First-principles data

compound & space group & system & theory & remark & result \\
\hline
monoclinic KCr₅O₈ & C2/m & - & r2SCAN+U & - & electron m* (∥ c) 2.6 m₀; electron effective mass along [010] 4.5 m₀; conduction-band effective mass along the bc-plane normal 22 m₀ \\
tetragonal Cs₂PtI₂Br₄ & I4/mmm & - & r2SCAN + spin-orbit coupling & - & VB spin splitting 0.00 meV; valence-band linear Rashba/Dresselhaus spin-splitting coefficient 0.00 eV Å; conduction-band spin splitting 0.00 meV; linear spin-splitting coefficient of the conduction band 0.00 eV Å \\
hexagonal Lu₈Te & P6̄2m & - & DFT-r2SCAN & - & N(EF) with SOC 0.84 per eV per atom \\
CoBO3 & R-3c & Si on B's site & DFT-HSE06 & - & (+/0) defect level above the top of the valence band 0.85 eV; (+/0) defect level below the bottom of the conduction band 2.41 eV \\
tetragonal Nb₃Ir₄Ga & P4/mmm & Ir-193 Mossbauer data & DFT-r2SCAN & - & mean isomer shift δ with respect to metallic iridium 0.67 mm/s \\
rhombohedral GaAl₇O₁₂ & R3̄ & Si-for-Al substitution (Si_{Al}), Wyckoff position 6c at (0, 0, 0.35) & r2SCAN with HSE06 band edges & further charges may be stable & number of unpaired electrons (q = +1) 0.00; number of unpaired electrons (q = 0) 1 \\
triclinic C₆H₆ClO₂PSn & P1̄ & - & r2SCAN+rVV10 & - & C24 2.1 GPa; C25 0.5 GPa; C26 -2.1 GPa; C34 5.6 GPa; C35 -1.8 GPa; C36 0.1 GPa \\
trigonal TlAsTeO₆ & P312 & - & r2SCAN + spin-orbit coupling & - & VB spin splitting 0.00 meV; conduction-band spin splitting 0.00 meV \\
rhombohedral potassium hexahydroxyplumbate (K₂Pb(OH)₆) & R3̄ & p-type transport & HSE06 + spin-orbit coupling & - & S (900 K, doping 1e+18 cm⁻³) 853 μV K⁻¹; S (900 K, doping 1e+19 cm⁻³) 655 μV K⁻¹; S (900 K, doping 1e+20 cm⁻³) 456 μV K⁻¹; S (900 K, doping 1e+21 cm⁻³) 256 μV K⁻¹ \\
monoclinic BeCd₃Te₃S & Cm & - & DFT-PBEsol & - & bulk modulus B 50 GPa \\
monoclinic Cs₂SiSe₄ & C2/m & - & r2SCAN+rVV10 & - & formation energy per atom -1.05 eV/atom \\
rhombohedral Mg₂TaMoO₆ & R3 & - & r2SCAN+U & - & average self-force constant of Mg 161 N/m; average self-force constant of Ta 500 N/m; average self-force constant of Mo 369 N/m; average self-force constant of O 219 N/m \\
monoclinic KEuGeS₄ & P2₁ & - & vdW-DF-cx & - & formation energy per atom -1.19 eV/atom \\
orthorhombic MgBeO₂ & Pna2₁ & F-for-O substitution (F_{O}), 4a site (0.11, 0.15, 0.43), most favorable growth conditions for the defect & r2SCAN with HSE06 band edges & further charges may be stable & formation energy at the VBM for charge state +1 -4.02 eV \\
BaSn2S5 & Pccn & (010) surface, ending in half a plane of BaS over S, from the bulk band edges & r2SCAN+rVV10 & - & surface ionization potential (IP) 5.47 eV \\
tetragonal K₄TiS₄ & P4₂/nmc & - & r2SCAN+rVV10 shifted to the HSE06 gap & - & ordinary-ray index of refraction at a wavelength of 589 nm 2.03; refractive index n in the crystallographic c direction at λ = 589 nm 2.02 \\
monoclinic SiSTe & P2₁/c & - & r2SCAN+rVV10 & - & mean atomic volume 29.1 Å³/atom \\
triclinic Mn₃CrO₆ & P1 & - & r2SCAN+U & - & net magnetic moment μ 0.00 Bohr magnetons per atom \\
Be₀.₇Si₀.₃O₁.₃/4H-SiC & - & - & DFT-r2SCAN & a learned potential made the glass & insulator density 2.30 g/cm^3; ion-clamped dielectric constant of the insulator 2.39 \\
monoclinic V₂Te₃Se & Pm & - & r2SCAN+rVV10 & - & E_exf 23.7 meV/Å^2; E_exfoliation 92 meV/atom; N(EF) of the monolayer 0.34 per eV per atom; electrostatic potential step across the monolayer 0.33 eV; net magnetisation M of the isolated layer 2.8 μB per formula unit \\
Ag3VS4 & Pmn21 & holes & HSE06 + spin-orbit coupling & - & S (900 K, doping 1e+18 cm⁻³) 657 μV K⁻¹; S (900 K, doping 1e+19 cm⁻³) 463 μV K⁻¹; S (900 K, doping 1e+20 cm⁻³) 271 μV K⁻¹; S (900 K, doping 1e+21 cm⁻³) 111 μV K⁻¹ \\
rhombohedral Zr₂Co₃Sn₂ & R3m & - & DFT-r2SCAN & - & formation energy per atom -0.41 eV/atom \\
rhombohedral Sr₄N₂IF & R3̄m & - & DFT-r2SCAN & - & mn* parallel to the (001) plane 0.40 m₀; electron m* (∥ c) 0.34 m₀ \\
AgNi(CO3)2 & C2/c & - & r2SCAN+U & - & me* at 10° from [101] 4.7 m₀; me* at 6° from [101̄] 7.9 m₀ \\